Calculated properties

formula, symmetry, method, result
orthorhombic Ba2OSe, Pnma, r2SCAN+rVV10, energy above hull (E_hull) 143 meV/atom; E_coh per atom 4.97 eV/atom; density ρ 4.83 g/cm³
cubic Li2MgMn3O8, P4332, r2SCAN+U, energy above hull (E_hull) 0.0 meV/atom; density ρ 4.02 g/cm³
monoclinic GaKTe2, C2/c, r2SCAN+rVV10, energy above hull (E_hull) 15 meV/atom; E_coh per atom 3.06 eV/atom; density ρ 4.31 g/cm³; formation energy E_f calculated with spin–orbit coupling (SOC) -0.818 eV/atom
monoclinic Cl8NbSn2, C2/m, r2SCAN+rVV10, energy above hull (E_hull) 44 meV/atom; E_coh per atom 3.56 eV/atom; density ρ 3.33 g/cm³; formation energy E_f calculated with spin–orbit coupling (SOC) -1.351 eV/atom
monoclinic F6K2PuTl, P21/c, r2SCAN+U, energy above hull (E_hull) 66 meV/atom; density ρ 5.24 g/cm³
trigonal GeLuTe3, P-31m, r2SCAN+rVV10, energy above hull (E_hull) 0.0 meV/atom; E_coh per atom 4.05 eV/atom; density ρ 6.41 g/cm³; formation energy E_f calculated with spin–orbit coupling (SOC) -0.812 eV/atom
C18H10N2O2S2, Cc, r2SCAN+rVV10, energy above hull (E_hull) 210 meV/atom; E_coh per atom 5.48 eV/atom; density ρ 1.69 g/cm³
tetragonal Mg30MnNiO32, P4/mmm, r2SCAN+U, energy above hull (E_hull) 5 meV/atom; density ρ 3.76 g/cm³